Calculated properties

r2SCAN+U predicts that Sr2FeHfO6 [Fm-3m] has an enthalpy of formation of -2.9 eV atom⁻¹.

optB88-vdW predicts that ordered In₀.₅Ga₁.₅Al₂NAs₃ [Cm] (remark: doubtful: it includes the strain energy of another functional's geometry) has an enthalpy of formation of -0.3 eV atom⁻¹.

r²SCAN predicts that V₇Rh₆ [R3̄m] has an enthalpy of formation of -0.2 eV atom⁻¹.

r2SCAN+rVV10 predicts that TlI₇ [P1̄] has an enthalpy of formation of -0.2 eV atom⁻¹.

r²SCAN gives Mg₃PdAg₂ [P4/mmm] an enthalpy of formation of -0.4 eV atom⁻¹.

r2SCAN+rVV10 gives LiEuSb [Pnma] an enthalpy of formation of -1.1 eV atom⁻¹.

LDA predicts that CaAuB [P6̄m2] has an enthalpy of formation of -0.2 eV atom⁻¹.

r²SCAN predicts that YAl₄ [Imma] has an enthalpy of formation of -0.4 eV atom⁻¹.

r2SCAN+rVV10 predicts that LiHg₂AlTe₄ [Pmn2₁] has an enthalpy of formation of -0.5 eV atom⁻¹.

r2SCAN+rVV10 gives MnCPH₆Cl₃ [P1] an enthalpy of formation of -0.7 eV atom⁻¹.

r²SCAN gives V₆RhAl [Pm3̄] an enthalpy of formation of -0.3 eV atom⁻¹.

LAK gives NbMoCuAl₃ [R3m] (remark: doubtful: it includes the strain energy of another functional's geometry) an enthalpy of formation of -0.4 eV atom⁻¹.